compound	symmetry	functional	remark	net moment [μB/formula unit]
K2RuF6	No. 164	r2SCAN+rVV10	-	0.00
LiMnAsO	No. 51	WC	-	0.00
VCr4GaSi2	I4/mcm	DFT (r2SCAN)	-	0.00
HfMn2	No. 166	DFT (r2SCAN)	-	2.15
Co2Cu5Ni5	No. 12	hybrid DFT (HSE06)	another spin order may be lower	7.95
Th4Mn2Ni8Be3Si3As4N4	No. 139	DFT (r2SCAN)	the magnetic order is undecided	7.65
bismuth indate (BiInO3)	No. 62	DFT (r2SCAN)	-	0.00
cubic SrRuO3	Pm-3m	RPBE	-	1.57
BeAl2SeS3	No. 31	r2SCANh	-	0.00
PuAl2	No. 227	optB86b-vdW+SOC	not the ground state	4.97
Hf7WO16	No. 225	r2SCAN0	-	0.00
Fe2Pd9Cu	No. 123	DFT-LDA	-	8.40
MnFe2CoGe2	P3m1	DFT (PBE)	another spin order may be lower	4.09
Mg6Rh5	I4/mmm	DFT (r2SCAN)	-	0.00
CsPdNiF5	Imma	PBE+U	-	0.00
MnFeCo6	No. 123	DFT (PBEsol)	-	9.56
MnRu4Ge3	No. 139	hybrid DFT (HSE06)	-	0.00
Ti13Ni2	No. 2	r2SCAN+rVV10	-	0.00
Na2LiMoF6	No. 225	AM05	another spin order may be lower	3.0
TiMn4Pt15	No. 123	DFT (r2SCAN)	-	18.61
K2NaAlSb2	No. 72	DFT (PBE)	-	0.00
Rb2CdNiF6	No. 225	B1WC	not the ground state	2.0
K24Ag7MgF48	No. 2	DFT (r2SCAN)	the magnetic order is undecided	13.00
NaMnH3	No. 221	LDA (VWN)	not the ground state	0.00
Al3AsO6	R-3	r2SCAN+rVV10	-	0.00
FeIr7	Fm-3m	DFT-LDA	-	0.00
Zn3BeS4	No. 186	DFT (r2SCAN)	-	0.00
YPt2Si2	No. 129	DFT (r2SCAN)	-	0.00
PtGaAl	No. 216	DFT (PBEsol)	-	0.00
cadmium pyroborate (Cd2B2O5)	No. 2	r2SCANh	-	0.00
Pb2TiMnO6	P4/mmm	PBE+U	another spin order may be lower	3.11
Ca3Ga4Ge	No. 140	DFT (r2SCAN)	-	0.00